r2SCAN with HSE06 band edges run on Sc2(SeO3)2(SeO4) (P21/c), selenium-site vacancy (V_Se), on the 4e position, fractional coordinates 0.29, 0.1, 0.05 finished: transition level above valence band (-1/-2) = 3.21 eV, transition level below conduction band (-1/-2) = 2.45 eV
DFT (r2SCAN) run on diamond cubic Si, silicon–tin complex (Si_i–Sn_Si) finished: transition level above valence band (+2/0) = 0.52 eV, transition level above valence band (0/-1) = 0.81 eV
hybrid DFT (HSE06) run on Bi2TeO6 (P21/c), interstitial Te (remark: further charges may be stable) finished: transition level above valence band (+4/+2) = 2.18 eV, transition level below conduction band (+4/+2) = 2.73 eV, transition level above valence band (+2/+1) = 2.77 eV, transition level below conduction band (+2/+1) = 2.14 eV, transition level above valence band (+1/0) = 2.77 eV, transition level below conduction band (+1/0) = 2.14 eV
PBE0 run on β-Ga2O3, lithium–lithium complex (Li_Ga–Li_Ga) (remark: the host may rearrange around Li_Ga–Li_Ga(+1)) finished: transition level above valence band (+1/0) = 1.48 eV
r2SCAN with HSE06 band edges run on AgCd2GaS4 (I-42m), cadmium-site vacancy (V_Cd) (remark: further charges may be stable) finished: transition level above valence band (+2/0) = 0.38 eV, transition level below conduction band (+2/0) = 1.72 eV, transition level above valence band (0/-1) = 0.41 eV, transition level below conduction band (0/-1) = 1.69 eV, transition level above valence band (-1/-2) = 1.01 eV, transition level below conduction band (-1/-2) = 1.09 eV
r2SCAN with HSE06 band edges run on SrHg2O2Cl2 (P21/c), substitutional fluorine impurity at the oxygen site (F_O), on the 4e position, fractional coordinates 0.33, 0.08, 1.0 finished: transition level above valence band (+1/-1) = 2.06 eV, transition level below conduction band (+1/-1) = 1.02 eV
PBE0 run on HfSiO4 (I41/amd), silicon–boron complex (Si_Hf–B_Si) finished: transition level above valence band (0/-1) = 1.91 eV, transition level above valence band (-1/-2) = 6.22 eV, transition level above valence band (-2/-3) = 6.63 eV
r2SCAN with HSE06 band edges run on GaAlP2 (I-42d), aluminum-site vacancy (V_Al) (remark: further charges may be stable) finished: transition level above valence band (-2/-3) = 1.68 eV, transition level below conduction band (-2/-3) = 0.61 eV
hybrid DFT (HSE06) run on BaGa2Si2O8 (C2/c), substitutional chromium impurity at the gallium site (Cr_Ga), on the 8f position with (x, y, z) = (0.13, 0.43, 0.89) finished: transition level above valence band (+2/+1) = 0.51 eV, transition level below conduction band (+2/+1) = 5.49 eV, transition level above valence band (+1/0) = 2.91 eV, transition level below conduction band (+1/0) = 3.09 eV, transition level above valence band (0/-1) = 4.79 eV, transition level below conduction band (0/-1) = 1.21 eV
hybrid DFT (HSE06) run on Ba(AsF6)F (P-1), substitutional promethium impurity at the barium site (Pm_Ba) (remark: 4f levels left out) finished: transition level above valence band (+1/-1) = 4.12 eV, transition level below conduction band (+1/-1) = 2.27 eV
PBE0 run on monoclinic HfO2 (P21/c), Ta on Hf's site next to Y on Hf's site finished: transition level above valence band (+1/0) = 0.67 eV, transition level above valence band (0/-1) = 5.17 eV, transition level above valence band (-1/-2) = 5.79 eV
r2SCAN+rVV10 with HSE06 band edges run on Cu2CdGeTeSe3 (Cm), substitutional cobalt impurity at the copper site (Co_Cu) (remark: further charges may be stable) finished: transition level above valence band (+1/0) = 0.55 eV, transition level below conduction band (+1/0) = 0.25 eV
r2SCAN with HSE06 band edges run on Cu2HgSiTeS3 (Cm), F on Te's site finished: transition level above valence band (+1/-1) = 0.78 eV, transition level below conduction band (+1/-1) = 0.43 eV
DD-RSH-CAM run on WOF4 (I4), oxygen-site vacancy (V_O) (remark: further charges may be stable) finished: transition level above valence band (+2/+1) = 5.00 eV, transition level below conduction band (+2/+1) = 4.04 eV, transition level above valence band (+1/0) = 7.92 eV, transition level below conduction band (+1/0) = 1.12 eV
hybrid DFT (HSE06) run on Ba2TiS4 (P21/m), P on S's site, site 2e at 0.63 0.25 0.95 finished: transition level above valence band (+3/+1) = 0.75 eV, transition level below conduction band (+3/+1) = 2.55 eV, transition level above valence band (+1/-1) = 1.67 eV, transition level below conduction band (+1/-1) = 1.63 eV
DFT (r2SCAN) run on 2H-WS2, molybdenum–chlorine complex (Mo_W–Cl_S) finished: transition level above valence band (+1/0) = 0.67 eV
hybrid DFT (HSE06) run on WO3 (P21/c), substitutional carbon impurity at the tungsten site (C_W) finished: transition level above valence band (+2/-2) = 1.81 eV, transition level below conduction band (+2/-2) = 1.27 eV
DD-RSH-CAM run on wolframite-type ScTaO4 (P2/c), interstitial Ta (remark: further charges may be stable) finished: transition level above valence band (+5/+3) = 3.94 eV, transition level below conduction band (+5/+3) = 3.13 eV, transition level above valence band (+3/+2) = 4.61 eV, transition level below conduction band (+3/+2) = 2.47 eV, transition level above valence band (+2/+1) = 4.73 eV, transition level below conduction band (+2/+1) = 2.35 eV
DD-RSH-CAM run on Zn4O(AsO4)2 (P21/c), substitutional molybdenum impurity at the arsenic site (Mo_As), on the 4e position, fractional coordinates 0.34, 0.5, 0.73 (remark: further charges may be stable) finished: transition level above valence band (+1/0) = 4.22 eV, transition level below conduction band (+1/0) = 1.50 eV
r2SCAN+rVV10 with HSE06 band edges run on ZrSnS3 (Pnma), sulfur-on-tin antisite (S_Sn) (remark: further charges may be stable) finished: transition level above valence band (+2/0) = 0.34 eV, transition level below conduction band (+2/0) = 1.18 eV
r2SCAN with HSE06 band edges run on Sr6YAl(BO3)6 (R-3), La on Sr's site (remark: further charges may be stable) finished: transition level above valence band (+1/-1) = 5.66 eV, transition level below conduction band (+1/-1) = 1.16 eV, transition level above valence band (-1/-3) = 6.33 eV, transition level below conduction band (-1/-3) = 0.49 eV
hybrid DFT (HSE06) run on high-temperature clinoenstatite (MgSiO3), substitutional phosphorus impurity at the silicon site (P_Si) finished: transition level above valence band (+1/-1) = 5.06 eV, transition level below conduction band (+1/-1) = 1.52 eV
hybrid DFT (HSE06) run on Mg3HgS4 (P-43m), substitutional nitrogen impurity at the sulfur site (N_S) finished: transition level above valence band (+3/+1) = 0.69 eV, transition level below conduction band (+3/+1) = 2.29 eV, transition level above valence band (+1/-1) = 1.13 eV, transition level below conduction band (+1/-1) = 1.85 eV
hybrid DFT (HSE06) run on cubic Sc2O3 (Ia-3), oxygen-site vacancy (V_O) finished: transition level above valence band (-1/-2) = 5.66 eV, transition level below conduction band (-1/-2) = 0.06 eV
hybrid DFT (HSE06) run on Ge2TeSe (R3m), germanium-site vacancy (V_Ge), on the 3a site, fractional coordinates 0, 0, 0.17 finished: transition level above valence band (0/-1) = 0.01 eV, transition level below conduction band (0/-1) = 0.44 eV, transition level above valence band (-1/-2) = 0.04 eV, transition level below conduction band (-1/-2) = 0.41 eV
r2SCAN with HSE06 band edges run on BiCdS2Br (C2/m), substitutional iron impurity at the cadmium site (Fe_Cd), on the 2a site, fractional coordinates 0, 0, 0 finished: transition level above valence band (+4/+1) = 0.46 eV, transition level below conduction band (+4/+1) = 2.12 eV, transition level above valence band (+1/0) = 1.16 eV, transition level below conduction band (+1/0) = 1.42 eV, transition level above valence band (0/-1) = 2.47 eV, transition level below conduction band (0/-1) = 0.11 eV
hybrid DFT (HSE06) run on Ag2Cd3P10 (R3m), Se on P's site, site 9b at 0.18 0.82 0.24 (remark: further charges may be stable) finished: transition level above valence band (+1/-1) = 1.34 eV, transition level below conduction band (+1/-1) = 0.19 eV
hybrid DFT (HSE06) run on NaLaGa4S8 (Fddd), substitutional magnesium impurity at the sodium site (Mg_Na) finished: transition level above valence band (+1/0) = 3.13 eV, transition level below conduction band (+1/0) = 0.10 eV
hybrid DFT (HSE06) run on Ag2SnTe2Se (Cmc21), silver-site vacancy (V_Ag) finished: transition level above valence band (0/-1) = 0.08 eV, transition level below conduction band (0/-1) = 0.45 eV
hybrid DFT (HSE06) run on chalcopyrite CuGaS2, hydrogen at an interstitial site (H_i) finished: transition level above valence band (+1/-1) = 1.31 eV, transition level below conduction band (+1/-1) = 0.83 eV
DD-RSH-CAM run on Ra2In2O5 (Ima2), indium-on-radium antisite (In_Ra) finished: transition level above valence band (+1/0) = 2.83 eV, transition level below conduction band (+1/0) = 0.01 eV
DD-RSH-CAM run on HgCd3Te4 (I-42m), hydrogen at an interstitial site (H_i) finished: transition level above valence band (+1/-1) = 1.33 eV, transition level below conduction band (+1/-1) = 0.14 eV